{"compound": "Sr4AlMoO8", "space_group": "Cmmm", "system": "point defect V_O⁰, 4i site at (0, 0.15, 0), O-rich conditions", "method": "r2SCAN+U", "change of net moment [μB]": 2}
{"compound": "Pt3Ni3Ge2Si4", "space_group": "Pmm2", "method": "DFT (PBEsol)", "lattice constant a [Å]": 3.290, "lattice constant b [Å]": 3.333, "lattice constant c [Å]": 14.70}
{"compound": "FeScTeO6", "space_group": "P4_2nm", "system": "for T = 300 K", "method": "r2SCAN+U", "lattice thermal conductivity (a) [W/(m K)]": 14, "lattice thermal conductivity (b) [W/(m K)]": 14, "lattice thermal conductivity (c) [W/(m K)]": 15}
{"compound": "Mn3OF5", "space_group": "C2/m", "system": "for T = 600 K", "method": "r2SCAN+U", "cubic forces at classical thermal displacements percent of harmonic": 29, "four phonon percent of heat carrying phonons scattering": 19, "tunnelling percent of conductivity": 31}
{"compound": "ZnSe3O9", "space_group": "Cc", "method": "DFT (r2SCAN)", "mean Bader basin volume (Zn) [Å³]": 8.9, "mean Bader basin volume (Se) [Å³]": 11.4, "mean Bader basin volume (O) [Å³]": 16.7}
{"compound": "monoclinic ZrO2", "space_group": "P21/c", "system": "Ca on Zr's site next to Si on Zr's site", "method": "hybrid DFT (HSE06)", "remark": "some electrons of Ca_Zr–Si_Zr(-3) may be the host's own; some electrons of Si_Zr(-2) may be the host's own", "binding energy (positive if they attract) (Fermi level at the conduction band's bottom) [eV]": -0.19}
{"compound": "AsI3", "space_group": "R-3", "system": "on the r2SCAN+rVV10 structure", "method": "LC-ωPBE", "computed least direct gap [eV]": 7.26}
{"compound": "C16H24Cl2N2O4", "space_group": "P-1", "method": "r2SCAN+rVV10", "elastic constant (C45) [GPa]": -2.1, "elastic constant (C46) [GPa]": 0.7, "elastic constant (C56) [GPa]": -2.0}
{"compound": "Mn2P3O10", "space_group": "P-1", "method": "r2SCAN+U shifted to the HSE06 gap", "refractive index at 589 nm (at 48° from b)": 1.59, "refractive index at 589 nm (at 6° from c)": 1.63, "refractive index at 589 nm (at 34° from a)": 1.93}
{"compound": "F-43m CdS(100) on top of P3_121 Te(10-10)", "measured": "Te on CdS: Schottky barrier for electrons 1.1 eV", "method": "r2SCAN+rVV10 with HSE06 band edges", "valence offset (film less substrate) [eV]": -1.09, "conduction offset (film less substrate) [eV]": 0.61}
{"compound": "BaAu2GaGe", "space_group": "P4/nmm", "method": "DFT (r2SCAN)", "absorption of a small sphere in water (400 to 700 nm) [μm²/μm³]": 22, "absorption of a small sphere in water (700 to 1350 nm) [μm²/μm³]": 6.5}
{"compound": "NiTe3", "space_group": "P2/m", "method": "r2SCAN+rVV10", "exfoliation energy [meV/Å²]": 32.7, "exfoliation energy without the dispersion term [meV/Å²]": 14.2}